At the r2SCAN meta-GGA level, CuPtO₄ in P2₁/c shows a nearest neighbours (Cu–O) of 1.95 Å and a nearest neighbours (Pt–O) of 1.95 Å. At the r2SCAN meta-GGA level, NiPtZn₂ in I4/mmm shows a nearest neighbours (Ni–Zn) of 2.59 Å and a nearest neighbours (Pt–Zn) of 2.59 Å. At the r2SCAN meta-GGA level, PaNpPu₂S₄ in P2/m shows a nearest neighbours (Pa–S) of 2.79 Å, a nearest neighbours (Np–S) of 2.80 Å and a nearest neighbours (Pu–S) of 2.80 Å. At the r2SCAN meta-GGA level, Y₃NiHg₂In₃ in P-62m shows a nearest neighbours (Ni–In) of 2.73 Å, a nearest neighbours (Hg–In) of 2.97 Å and a nearest neighbours (Y–Ni) of 3.00 Å. At the r2SCAN meta-GGA level, Ni₆RhZn₂ in C2/m shows a nearest neighbours (Ni–Ni) of 2.44 Å, a nearest neighbours (Ni–Zn) of 2.49 Å and a nearest neighbours (Ni–Rh) of 2.53 Å. At the r2SCAN meta-GGA level, Sr₂Pb₇O₁₆ in R-3 shows a nearest neighbours (Pb–O) of 2.13 Å and a nearest neighbours (Sr–O) of 2.61 Å. At the r2SCAN meta-GGA level, Zr5Si3S in P63/mcm shows a nearest neighbours (Zr–S) of 2.57 Å and a nearest neighbours (Zr–Si) of 2.74 Å. According to r2SCAN meta-GGA, CuZnSeS in R3m has a nearest neighbours (Cu–S) of 2.28 Å, a nearest neighbours (Zn–S) of 2.30 Å and a nearest neighbours (Zn–Se) of 2.40 Å. At the r2SCAN+U level, CaFeZrNbO₇ in C2/c shows a nearest neighbours (Fe–O) of 1.86 Å, a nearest neighbours (Nb–O) of 1.89 Å, a nearest neighbours (Zr–O) of 2.05 Å and a nearest neighbours (Ca–O) of 2.40 Å. At the r2SCAN+rVV10 level, C₇H₆Cl₃NO in P2₁2₁2₁ shows a nearest neighbours (C–H) of 1.08 Å, a nearest neighbours (C–O) of 1.22 Å, a nearest neighbours (C–N) of 1.34 Å, a nearest neighbours (C–C) of 1.39 Å and a nearest neighbours (C–Cl) of 1.76 Å. According to r2SCAN meta-GGA, K3TbSi3O8(OH)2 in Pnma has a nearest neighbours (H–O) of 1.00 Å, a nearest neighbours (Si–O) of 1.60 Å, a nearest neighbours (Tb–O) of 2.23 Å and a nearest neighbours (K–O) of 2.64 Å. According to r2SCAN meta-GGA, RbDyO₂ in R-3m has a nearest neighbours (Dy–O) of 2.31 Å and a nearest neighbours (Rb–O) of 2.91 Å.